Q: What does HSE06 give for tetragonal Ag2ZnSiO4 (I-4, no. 82)?
A: The enthalpy of formation is -1.51 eV per atom.

Task: estimate the r2SCAN+rVV10 result for amorphous N39H31Si30 at 2.412 g/cm³ (remark: a learned potential made the glass).
Answer: pressure 2.3 GPa